Calculated properties

With r²SCAN, we obtain for Cs3Sn2Sb2Br in Fmmm an average volume per atom of 46.7 Å3/atom.
Calculations on TaCuNiAl in P4mm with SevenNet-0 (machine-learned potential) (remark: doubtful: it relaxed to a cell whose proportions differ from the given one's by over 8%) yield a lowest ω$_{opt}$(Γ) (< 0 if imaginary) of 117.1 cm^-1.
With HSE, we obtain for TiNF in I41md a calculated band-gap energy of 3.03 eV.
With DFT-LDA, we obtain for AlBN$_{2}$ in P-4m2, No. 115 (remark: doubtful) a harmonic mean of the directional hole effective masses of 0.924 m0.
Calculations on CuIr in P4/mmm, No. 123 with GGA-PBE yield an electronic density of states near the Fermi level (within about 0.2 eV) of 1.571 states/eV per atom and a mean carrier speed at the Fermi energy of 3.354 10⁵ m/s.
Calculations on Ti$_{2}$AlC MAX phase in P6$_{3}$/mmc, No. 194 (+0.75% biaxial strain in the (0001) plane) with GGA-PBEsol yield a phonon-limited in-plane resistivity ρ$_{ab}$ at 300 K of 8.643 μΩ-cm, an e-ph resistivity at 300 K (I ∥ c) of 33.62 μΩ-cm, an e-ph coupling constant of 0.154 and a 300 K electron mean free path of 15.61 nm. In the lab, unstrained Ti2AlC (211 MAX phase, P63/mmc) shows a resistivity of 36 μΩ cm (300 K). In the lab, unstrained Ti2AlC (P63/mmc) shows a resistivity of 23 μΩ cm (300 K).
With PBE+D3(BJ), we obtain for a 2D form of ordered Hf$_{0.5}$Zr$_{0.5}$S$_{2}$ in C2/m, No. 12 (2 layers) a cleavage energy of 0.42 J/m².
Calculations on monoclinic iron(III) niobate in P2/c, No. 13 with GGA-PBE yield a density of 5.28 g/cm^3, an E$_{compound}$ − E$_{competing}$ phases of 47 meV atom⁻¹ and a cohesive energy of the solid of 6.11 eV per atom.
With HSE06+D3, we obtain for GaTeI in Pnnm, No. 58 a calculated band-gap energy of 2.38 eV.
Calculations on LiRhIn$_{2}$ in Fm-3m, No. 225 with GGA-PBEsol yield an electronic density of states near the Fermi level (within about 0.2 eV) of 0.365 states/eV per atom, a mean carrier speed at the Fermi energy of 9.097 10⁵ m/s, a Voigt–Reuss–Hill shear modulus of 42.36 GPa, a Young's modulus (Voigt–Reuss–Hill average) of 112.0 GPa, a C11 of 129.9 GPa and a C12 of 92.39 GPa.
With HSE, we obtain for RbYS2 in R-3m a calculated minimum vertical band gap of 4.036 eV.
With PBEsol with the coupling to phonons, we obtain for LiMoSiAs in P4/nmm, No. 129 an electronic heat capacity coefficient γ$_{el}$ of 2.99 mJ/(mol K²).
Calculations on ScIrAl in P-62m, No. 189 with r²SCAN yield a formation energy from the elements of -1.00 eV per atom.
With GGA-PBEsol, we obtain for rock-salt titanium nitride in Fm-3m, No. 225 (remark: without LO-TO splitting) a highest optical phonon frequency at Γ of 536 cm^-1.
With DFT-LDA, we obtain for tantalum nitride (TaN) in P-62m, No. 189 (at 9 GPa) an electronic density of states near the Fermi level (within about 0.2 eV) of 0.092 states/eV per atom.
Calculations on YTeI in Pmmn, No. 59 with r²SCAN+D4 (remark: the crystal is unstable) yield a ΔE for release of solid I of 1.64 eV per I atom.
With HSE, we obtain for CeCu₂O₃ in P6₃cm a calculated direct band gap of 2.26 eV.
Calculations on FrFeCoAs2 in P4/nmm with GGA-PBE yield an average volume per atom of 22.9 Å3/atom.
With r²SCAN, we obtain for CaPb$_{2}$P$_{2}$ in P-3m1, No. 164 (on the lattice of CaCd2P2) a calculated band-gap energy of 0.00 eV.
With GW (G₀W₀@PBE), we obtain for ordered Mg$_{0.5}$Hg$_{0.5}$S in P-4m2, No. 115 (+2% biaxial strain in the (001) plane) a calculated band-gap energy of 1.96 eV.
Calculations on Li$_{2}$PtTe in Cmcm, No. 63 with r²SCAN+rVV10 yield a formation energy from the elements of -0.73 eV per atom.
Calculations on Ru2ZrIn in Fm-3m with r²SCAN yield a density of 10.10 g/cm^3, a cohesive energy of the solid of 5.62 eV per atom and a N(E$_{F}$) of 0.98 per eV per atom.
With GGA-PBEsol, we obtain for face-centered cubic iridium a Hill-averaged Poisson ratio of 0.242, a longitudinal acoustic velocity (polycrystalline average) of 5.619 km/s, a transverse acoustic velocity v$_{T}$ in polycrystalline form of 3.277 km/s and a Θ$_{D}$ (elastic) of 448.1 K. Experimentally, it has a Poisson's ratio of 0.2495 (298 K, quasi-isotropic), a longitudinal speed of sound of 5380 m/s (fcc, 293 K), a transverse speed of sound of 3050 m/s (fcc) and a Debye temperature of 425 K (fcc, 0 K).
Calculations on Hg(IO3)2 in P21 with r²SCAN+D4 yield a formation energy from the elements of -0.38 eV per atom.
With BLYP, we obtain for AlB$_{2}$N$_{2}$P in P3m1, No. 156 an average volume per atom of 10.1 Å3/atom.
With optB88-vdW, we obtain for ordered Sr$_{0.5}$Ca$_{0.5}$ZrO$_{3}$ in P4/mmm, No. 123 a calculated minimum vertical band gap of 3.688 eV.
Calculations on LuSc2RhC4 in C2/m with r²SCAN yield a density of 7.17 g/cm^3, an E$_{compound}$ − E$_{competing}$ phases of 30 meV atom⁻¹, a cohesive energy of the solid of 6.61 eV per atom and a N(E$_{F}$) of 0.20 per eV per atom.
Calculations on CaCuN in P4$_{2}$/mmc, No. 131 with r²SCAN yield a density of 4.31 g/cm^3 and an E$_{compound}$ − E$_{competing}$ phases of -65 meV atom⁻¹.
Calculations on Mg$_{2}$MnGa$_{3}$ in Cmcm, No. 63 with r²SCAN yield a density of 5.11 g/cm^3, an E$_{compound}$ − E$_{competing}$ phases of -10 meV atom⁻¹, a cohesive energy of the solid of 2.73 eV per atom and a N(E$_{F}$) of 0.32 per eV per atom.
Calculations on a neutral arsenic vacancy ($\mathrm{V_{As}}$) in ordered AlP$_{0.6}$As$_{0.4}$ in I-4m2, No. 119 (50-atom cell, from the pure elements) with MACE-MPA-0 (machine-learned potential) yield a defect formation energy of 3.22 eV.
With r²SCAN+rVV10, we obtain for Sc₇IrCl₁₂ in R3̄ a largest local moment of 0.31 μB, a μ_0M_s of 0.00 T and a lowest energy among non-FM spin configurations, referenced to FM of 4 meV per magnetic atom.
With r²SCAN+rVV10, we obtain for Zr$_{3}$ON$_{2}$S$_{2}$ in R-3m, No. 166 a density of 5.16 g/cm^3, an E$_{compound}$ − E$_{competing}$ phases of 43 meV atom⁻¹ and a cohesive energy of the solid of 6.86 eV per atom.